At the r²SCAN level, rhombohedral Ca2LaNi2Pt7 (space group R-3m) shows a net spin moment of 0.00 μB per atom.

According to v2-sregTM, orthorhombic FePd2PtNi4 (space group Pmmm) (lattice fixed to that of FeCo2PtNi4) has a net spin moment of 0.81 μB per atom.

According to r²SCAN+rVV10, triclinic C16H14CuI2N2O5 (space group P-1) has a net spin moment of 0.03 μB per atom.

According to r²SCAN, rhombohedral V3Fe5Zn2 (space group R-3m) has a net spin moment of 0.79 μB per atom.

According to r²SCAN+rVV10, rhombohedral MgSb2S4 (space group R-3m) has a net spin moment of 0.00 μB per atom.

At the SCAN level, WFe2Ni (space group P4/mmm) (at 2.5 GPa) shows a net spin moment of 0.49 μB per atom.

According to r²SCAN+U+rVV10, monoclinic NaBaMnCl6 (space group C2) has a net spin moment of 0.44 μB per atom.

At the r²SCAN level, MnTi5N6 (space group C2/m) shows a net spin moment of 0.00 μB per atom.

At the r²SCAN+rVV10 level, tetragonal MnAl2Te4 (space group P-42m) shows a net spin moment of 0.00 μB per atom.

According to HSE, Pu2O2S (space group P-3m1) has a net spin moment of 2.00 μB per atom.

According to HISS, the (010) face of monoclinic HfMnO4 (space group P2/c) (thickness t = 5.1 Å) (remark: not the ground state) has a net spin moment of 0.50 μB per atom.

According to r²SCAN+U, monoclinic Al3VO6 (space group P21/m) has a net spin moment of 0.00 μB per atom.

At the r²SCAN+SOC level, tetragonal CaFe2Al3 (space group P4/mmm) ([110], [001] shear strain component = +1.12%) shows a net spin moment of 0.76 μB per atom.

At the r²SCAN level, Na2Cr2US6 (space group C2/m) shows a net spin moment of 0.73 μB per atom.

At the PBEsol+SOC level, the (010) face of monoclinic PrRuSi2 (space group P21/m) (thickness t = 4.1 Å) shows a net spin moment of 0.55 μB per atom.

According to r²SCAN, rhombohedral Y2HfCo9 (space group R-3m) has a net spin moment of 0.98 μB per atom.

At the TM level, CrCdO2 (space group R-3m) shows a net spin moment of 0.63 μB per atom.

At the r²SCAN level, BiIn2S4 (space group P4/nnc) shows a net spin moment of 0.00 μB per atom.

According to GGA-PBEsol, LaNiO2 (space group P4/mmm) (-1.6% biaxial strain in the (001) plane) (remark: doubtful) has a net spin moment of 0.03 μB per atom.

At the r²SCAN+U level, monoclinic Li4PbFeO6 (space group C2) shows a net spin moment of 0.00 μB per atom.

According to HSE06+D3, orthorhombic TeO2 (space group Pbcn) has a net spin moment of 0.00 μB per atom.

According to r²SCAN, tetragonal Sc5AuIn4 (space group P4/mmm) has a net spin moment of 0.00 μB per atom.

At the r²SCAN level, rhombohedral Co8GaGe7 (space group R3) shows a net spin moment of 0.00 μB per atom.

At the r²SCAN level, orthorhombic K4NaAlP2 (space group Ibam) shows a net spin moment of 0.00 μB per atom.